DFT results

We ran DFT-PBEsol on BaSrZrTiO<sub>6</sub> in Pmmm, #47 and found that its unit-cell volume (10 atoms) is 133.1 Å³ and its volume per atom is 13.31 Å³.
When Rb<sub>3</sub>CrO(CO<sub>3</sub>)<sub>2</sub> in Cmmm, #65 is calculated with r2SCAN+U, the unit-cell volume (Z = 2) is 391.0 Å³.
When ZrSn<sub>3</sub>Se<sub>2</sub>S<sub>6</sub> in C2/m, #12 is calculated with PBE+D3(BJ), the unit-cell volume (Z = 2) is 554.3 Å³.
When SrFeRhO<sub>6</sub> in P312, #149 is calculated with r2SCAN+U, the unit-cell volume is 117.8 Å³ and the number of formula units Z is 1.
When Sr<sub>2</sub>Li<sub>2</sub>HfSe<sub>5</sub> in C2/m, #12 is calculated with PET-OMAD-S (machine-learned potential), the unit-cell volume (Z = 2) is 473.5 Å³.
We ran PET-MAD-S 1.6 (machine-learned potential) on CdZn<sub>5</sub>S<sub>4</sub>Se<sub>2</sub> in P3m1, #156 and found that its unit-cell volume (12 atoms) is 258.0 Å³ and its volume per atom is 21.50 Å³.
When RuAlO<sub>3</sub> in R-3, #148 is calculated with SevenNet-0 (machine-learned potential), the unit-cell volume (hexagonal axes) is 293.2 Å³ and the number of formula units Z is 6.
When InGaN2 in P-6m2 is calculated with DFT-PBE, the unit-cell volume (4 atoms) is 54.47 Å³.